{"formula": "C16H18N4O2", "sg": "P-1, No. 2", "xc": "r2SCAN+rVV10", "shortest H–N bond length [Å]": 1.02, "shortest C–H bond length [Å]": 1.08, "shortest C–O bond length [Å]": 1.24, "shortest C–N bond length [Å]": 1.33}
{"formula": "intermetallic SrPd4In2Al", "sg": "R-3m, No. 166", "xc": "r2SCAN meta-GGA", "shortest Pd–Al bond length [Å]": 2.45, "shortest Pd–In bond length [Å]": 2.65, "shortest Sr–Pd bond length [Å]": 3.32}
{"formula": "intermetallic Ba6Sr7", "sg": "R-3m, No. 166", "xc": "r2SCAN meta-GGA", "minimum Sr–Sr interatomic distance [Å]": 4.07, "minimum Ba–Ba interatomic distance [Å]": 4.08, "shortest Ba–Sr bond length [Å]": 4.50}
{"formula": "rubidium lithium silver bromide (RbLi2AgBr4)", "sg": "I-42m, No. 121", "xc": "r2SCAN+rVV10", "shortest Li–Br bond length [Å]": 2.63, "shortest Ag–Br bond length [Å]": 2.69, "shortest Rb–Br bond length [Å]": 3.32}
{"formula": "yttrium scandium magnesium nitride (YSc2MgN)", "sg": "P4/mmm, No. 123", "xc": "r2SCAN meta-GGA", "shortest Sc–N bond length [Å]": 2.27, "shortest Y–N bond length [Å]": 2.43, "shortest Y–Mg bond length [Å]": 3.20}
{"formula": "4Hc-TaSe2", "xc": "r2SCAN+rVV10", "shortest Ta–Se bond length [Å]": 2.60}
{"formula": "K2UO3S", "sg": "Immm, No. 71", "xc": "r2SCAN meta-GGA", "shortest U–O bond length [Å]": 1.88, "shortest K–O bond length [Å]": 2.64, "shortest U–S bond length [Å]": 2.72}
{"formula": "intermetallic Nb2Mn3Rh", "sg": "P63/mmc, No. 194", "xc": "r2SCAN meta-GGA", "minimum Mn–Mn interatomic distance [Å]": 2.44, "shortest Mn–Rh bond length [Å]": 2.53, "shortest Nb–Mn bond length [Å]": 2.93}
{"formula": "intermetallic Sc8PdCu2", "sg": "C2/m, No. 12", "xc": "r2SCAN meta-GGA", "shortest Sc–Cu bond length [Å]": 2.55, "shortest Sc–Pd bond length [Å]": 2.78}
{"formula": "intermetallic Sc5MgNi6", "sg": "Immm, No. 71", "xc": "r2SCAN meta-GGA", "shortest Sc–Ni bond length [Å]": 2.66, "shortest Mg–Ni bond length [Å]": 2.76}
{"formula": "intermetallic TiMo2Cr", "sg": "F-43m, No. 216", "xc": "r2SCAN meta-GGA", "minimum Mo–Mo interatomic distance [Å]": 2.68, "shortest Ti–Cr bond length [Å]": 2.68, "shortest Ti–Mo bond length [Å]": 2.68}
{"formula": "intermetallic Zr3Cu4Al2", "sg": "C2/m, No. 12", "xc": "r2SCAN meta-GGA", "shortest Cu–Al bond length [Å]": 2.44, "shortest Zr–Cu bond length [Å]": 2.68}